{"compound": "orthorhombic ZnSeO3", "space_group": "Pnma, orthorhombic", "system": "S dopant on an O site (S_{O}), site 8d at 0.19 0.08 0.37", "method": "r²SCAN with HSE06 band edges", "remark": "further charges may be stable", "unpaired electrons (charge +3)": 1, "unpaired electrons (charge +2)": 0.00, "unpaired electrons (charge 0)": 0.00, "unpaired electrons (charge -4)": 0.00}
{"compound": "monoclinic Tm4O4(BO3)Cl", "space_group": "P2_1/c, monoclinic", "system": "F dopant on an O site (F_{O}), site 4e at 0.08 0.62 0.59", "method": "r²SCAN with HSE06 band edges", "unpaired electrons (charge +1)": 0.00, "unpaired electrons (charge 0)": 1, "unpaired electrons (charge -1)": 0.00}
{"compound": "monoclinic SiSe2", "space_group": "P2_1/c, monoclinic", "system": "P dopant on a Si site (P_{Si}), site 4e at 0.34 0.15 0.72", "method": "r²SCAN+rVV10 with HSE06 band edges", "unpaired electrons (charge +1)": 0.00, "unpaired electrons (charge 0)": 1, "unpaired electrons (charge -1)": 0.00}
{"compound": "trigonal GaAlN2", "space_group": "P3m1, trigonal", "system": "vacancy on the N sublattice (V_{N}), site 1b at 1/3 2/3 0.87", "method": "r²SCAN with HSE06 band edges", "unpaired electrons (charge +3)": 0.00, "unpaired electrons (charge +2)": 1, "unpaired electrons (charge +1)": 0.00, "unpaired electrons (charge 0)": 1, "unpaired electrons (charge -1)": 0.00}
{"compound": "Sr2TbAlSe5", "space_group": "Cmc21", "system": "Al vacancy", "method": "r²SCAN+rVV10 with HSE06 band edges", "remark": "further charges may be stable", "unpaired electrons (charge +1)": 0.00, "unpaired electrons (charge -1)": 0.00, "unpaired electrons (charge -2)": 1, "unpaired electrons (charge -3)": 0.00}
{"compound": "AgCuAl2S4", "space_group": "I-42m", "system": "Al vacancy", "method": "r²SCAN with HSE06 band edges", "unpaired electrons (charge 0)": 3, "unpaired electrons (charge -1)": 0.00, "unpaired electrons (charge -2)": 1, "unpaired electrons (charge -3)": 0.00}
{"compound": "monoclinic Ca4SiN4", "space_group": "P2_1/c, monoclinic", "system": "Al dopant on a Si site (Al_{Si})", "method": "r²SCAN with HSE06 band edges", "remark": "further charges may be stable", "unpaired electrons (charge +2)": 1, "unpaired electrons (charge 0)": 1, "unpaired electrons (charge -1)": 0.00}
{"compound": "orthorhombic Mg2GeSiN4", "space_group": "Pmn2_1, orthorhombic", "system": "vacancy on the N sublattice (V_{N}), site 2a at 0 0.64 0.65", "method": "r²SCAN with HSE06 band edges", "remark": "further charges may be stable", "unpaired electrons (charge +2)": 1, "unpaired electrons (charge +1)": 0.00, "unpaired electrons (charge 0)": 1, "unpaired electrons (charge -1)": 0.00}
{"compound": "triclinic C14H13N5O5", "space_group": "P-1, triclinic", "system": "Cl dopant on an O site (Cl_{O}), site 2i at 0.38 0.73 0.93", "method": "r²SCAN+rVV10 with HSE06 band edges", "unpaired electrons (charge +1)": 0.00, "unpaired electrons (charge 0)": 1, "unpaired electrons (charge -1)": 0.00}
{"compound": "orthorhombic BaThBr6", "space_group": "Pmma, orthorhombic", "system": "vacancy on the Br sublattice (V_{Br}), site 2f at 0.25 0.5 0.04", "method": "r²SCAN+rVV10 with HSE06 band edges", "remark": "further charges may be stable", "unpaired electrons (charge +1)": 0.00, "unpaired electrons (charge 0)": 1}
{"compound": "tetragonal AgZnVO4", "space_group": "I-4, tetragonal", "system": "vacancy on the Ag sublattice (v_{Ag})", "method": "r²SCAN with HSE06 band edges", "remark": "further charges may be stable", "unpaired electrons (charge 0)": 1, "unpaired electrons (charge -1)": 0.00}
{"compound": "stannite Cu2CdSnTe4", "system": "vacancy on the Sn sublattice (V_{Sn})", "method": "r²SCAN+rVV10 with HSE06 band edges", "unpaired electrons (charge -2)": 2, "unpaired electrons (charge -3)": 1}
{"compound": "PtSi3As2", "space_group": "P1", "system": "Pt vacancy, site 1a at 0 0 0", "method": "r²SCAN with HSE06 band edges", "unpaired electrons (charge 0)": 0.00, "unpaired electrons (charge -1)": 1}
{"compound": "weberite Ca2Sb2O7", "system": "vacancy on the Ca sublattice (V_{Ca}), site 4c at 0.25 0.25 0.25", "method": "r²SCAN with HSE06 band edges", "unpaired electrons (charge -1)": 1, "unpaired electrons (charge -2)": 0.00}
{"compound": "trigonal Rb2TbYO4", "space_group": "P-3m1, trigonal", "system": "vanadium dopant on an Y site", "method": "r²SCAN with HSE06 band edges", "unpaired electrons (charge +2)": 0.00, "unpaired electrons (charge +1)": 1, "unpaired electrons (charge 0)": 2, "unpaired electrons (charge -1)": 3}
{"compound": "rutile HfO2", "space_group": "P42/mnm", "system": "F on O's site", "method": "r²SCAN with HSE06 band edges", "unpaired electrons (charge +1)": 0.00, "unpaired electrons (charge 0)": 1, "unpaired electrons (charge -1)": 0.00}